Formula	Space group	System	Functional	Remark	Result
Sr2CaWO6	P21/c	interstitial H	r2SCAN with HSE06 band edges	further charges may be stable	transition level above valence band (+1/0) 3.79 eV; transition level below conduction band (+1/0) 0.83 eV
PKU-5 (Al4B6O15)	-	Be on B's site, site 9b at 0.18 0.04 0.31	r2SCAN with HSE06 band edges	further charges may be stable	transition level above valence band (0/-1) 2.47 eV; transition level below conduction band (0/-1) 5.29 eV
Sr5CaAl2O8F2	Fmm2	Al-site vacancy	r2SCAN with HSE06 band edges	-	transition level above valence band (0/-1) 1.48 eV; transition level below conduction band (0/-1) 4.51 eV; transition level above valence band (-1/-2) 1.94 eV; transition level below conduction band (-1/-2) 4.05 eV; transition level above valence band (-2/-3) 2.22 eV; transition level below conduction band (-2/-3) 3.77 eV
cubic boron arsenide	F-43m	complex formed by interstitial H and a B-site vacancy	HSE	at or just beyond a band edge in HSE06	transition level above valence band (+1/0) -0.02 eV; transition level below conduction band (+1/0) 1.84 eV
sodium tetrasulfide	I-42d	F incorporated on the S sublattice, site 16e at 0.03 0.25 0.3	HSE	further charges may be stable	transition level above valence band (+1/0) 0.02 eV; transition level below conduction band (+1/0) 3.07 eV; transition level above valence band (0/-1) 1.31 eV; transition level below conduction band (0/-1) 1.78 eV
C16H15NO3S2	P-1	F incorporated on the O sublattice, site 2i at 0.31 0.59 0.28	HSE	-	transition level above valence band (+1/0) 0.73 eV; transition level below conduction band (+1/0) 2.62 eV; transition level above valence band (0/-1) 0.89 eV; transition level below conduction band (0/-1) 2.45 eV
Li3SmSb2	P-3m1	C incorporated on the Sb sublattice	r2SCAN with HSE06 band edges	4f levels left out	transition level above valence band (0/-1) 0.00 eV; transition level below conduction band (0/-1) 0.07 eV
MgMoO4·H2O	P-1	interstitial Mg	HSE	further charges may be stable	transition level above valence band (+2/+1) 3.97 eV; transition level below conduction band (+2/+1) 1.72 eV; transition level above valence band (+1/0) 4.61 eV; transition level below conduction band (+1/0) 1.09 eV
CaLaAgTe3	P21/m	Ag-on-Ca antisite	r2SCAN+rVV10 with HSE06 band edges	further charges may be stable	transition level above valence band (0/-1) 0.10 eV; transition level below conduction band (0/-1) 1.15 eV
MgHgZn2Se4	I-42m	Li incorporated on the Mg sublattice	HSE	-	transition level above valence band (+1/-1) 0.40 eV; transition level below conduction band (+1/-1) 1.58 eV
In7GaO12	C2/c	interstitial O	r2SCAN with HSE06 band edges	further charges may be stable	transition level above valence band (+2/+1) 0.51 eV; transition level below conduction band (+2/+1) 2.15 eV; transition level above valence band (+1/0) 0.86 eV; transition level below conduction band (+1/0) 1.79 eV; transition level above valence band (0/-2) 2.37 eV; transition level below conduction band (0/-2) 0.28 eV
BaCa5Te6	C2/m	interstitial H	r2SCAN+rVV10 with HSE06 band edges	-	transition level above valence band (+1/-1) 1.06 eV; transition level below conduction band (+1/-1) 1.20 eV
hafnium disulphide	R-3m	F incorporated on the S sublattice, site 6c at 0 0 0.21	HSE	-	transition level above valence band (+1/0) 1.80 eV; transition level below conduction band (+1/0) 0.02 eV
AgCd2GaS4	Pmn21	Ga-site vacancy	r2SCAN with HSE06 band edges	further charges may be stable	transition level above valence band (-1/-2) 1.76 eV; transition level below conduction band (-1/-2) 0.46 eV; transition level above valence band (-2/-3) 1.84 eV; transition level below conduction band (-2/-3) 0.38 eV
cadmium pyroborate	P-1	B-site vacancy, site 2i at 0.32 0.87 0.18	HSE	further charges may be stable	transition level above valence band (-1/-3) 3.44 eV; transition level below conduction band (-1/-3) 0.91 eV
Pb2SmAl3O8	Pn-3m	O vacancy, site 8e at 0.14 0.14 0.14	DD-RSH-CAM	The perfect crystal gains by a distortion that a defect or a carrier set off in another calculation, so it is probably unstable at 0 K, and these numbers are for the undistorted form; 4f levels left out	transition level above valence band (-1/-2) 4.94 eV; transition level below conduction band (-1/-2) 0.32 eV